Simulation summary

Crystal  Space group  Theory  Remark  Alloy formation enthalpy from the I4mm parent compounds SrMg2InSn and SrCd2InSn [meV atom⁻¹]
SrMgCdInSn  C2, #5  vdW-DF-cx  doubtful: it includes the strain energy of another functional's geometry  -11.98